Computed values

When Ag2HgSnTe4 in I-42m is calculated with PET-OMAD-S (machine-learned potential), the cell volume is 528.7 Å³, the number of atoms in the cell is 16 and the volume per atom is 33.04 Å³. When rhombohedral SrB2S4 in R-3 is calculated with r2SCAN+rVV10, the cell volume (hexagonal axes) is 1380 Å³ and the number of atoms in the cell is 63. When cubic Y6AlGaN2 in Fm-3m is calculated with r2SCAN+rVV10, the cell volume is 852.9 Å³, the number of formula units Z is 4 and the volume per atom is 21.32 Å³. When orthorhombic Mo4Pt3Cu in Cmm2 is calculated with r²SCAN, the cell volume is 236.6 Å³ and the number of atoms in the cell is 16.